Task: estimate the SCAN0 result for BaLi₂AsP (space group I4mm, No. 107).
Answer: unit cell volume (10 atoms) 206.6 Å³

Task: estimate the DFT-PBE result for Fe₅Mg₂GeC₂ (space group P4/mbm, No. 127).
Answer: cell volume (Z = 2) 214.4 Å³ and volume per atom 10.72 Å³

Q: What does DFT-PBE give for Sr₃Ba₃Cs₂ (space group R3m, No. 160)?
A: The unit cell volume (hexagonal axes, 24 atoms) is 1609 Å³ and the volume per atom is 67.02 Å³.

Task: estimate the DFT-PBEsol result for BiBa₄As₃O₁₀ (space group P1, No. 1).
Answer: volume of the unit cell 309.7 Å³ and number of atoms in the cell 18

Task: estimate the DFT-r2SCAN result for CuRhTi₆ (space group I4/mmm, No. 139).
Answer: conventional cell volume (16 atoms) 252.1 Å³

Task: estimate the MACE-MPA-0 (machine-learned potential) result for beta-YPS.
Answer: unit cell volume (Z = 2) 296.0 Å³ and volume per atom 13.45 Å³

Task: estimate the r2SCAN+rVV10 result for CuCsO₂ (space group Cmcm, No. 63).
Answer: unit-cell volume 341.6 Å³ and number of atoms in the cell 16

Task: estimate the DFT (LDA) result for NbAlC₂ (space group P6₃mc, No. 186).
Answer: unit cell volume (Z = 2) 100.3 Å³

Task: estimate the r2SCANh result for olivine-type magnesium thioaluminate.
Answer: conventional cell volume (28 atoms) 535.1 Å³

Task: estimate the PBEsol+D3(BJ) result for KRbGeF₆ (space group P312, No. 149).
Answer: volume of the unit cell (9 atoms) 164.6 Å³ and volume per atom 18.29 Å³

Q: What does DFT-r2SCAN give for Ti₃C₂As (space group R3̄m, No. 166)?
A: The conventional cell volume (hexagonal axes, Z = 6) is 438.1 Å³.

Q: What does rSCAN give for sodium hydride (space group Fm3̄m, No. 225)?
A: The volume of the unit cell (8 atoms) is 110.2 Å³ and the volume per atom is 13.78 Å³.

Q: What does DFT-PBEsol give for β-tritin tetranitride (space group P6₃/m, No. 176)?
A: The volume of the unit cell (14 atoms) is 232.0 Å³.

Task: estimate the DFT-r2SCAN result for Sn₆CuCo (space group R3̄, No. 148).
Answer: unit-cell volume (hexagonal axes) 554.1 Å³ and number of atoms in the cell 24

Task: estimate the DFT-PBEsol result for InAuO₂ (space group R3̄m, No. 166).
Answer: unit cell volume (hexagonal axes) 175.6 Å³, number of atoms in the cell 12 and volume per atom 14.63 Å³

Task: estimate the DFT (LDA) result for In₂Na (space group P6₃/mmc, No. 194).
Answer: volume of the unit cell (6 atoms) 147.4 Å³ and volume per atom 24.56 Å³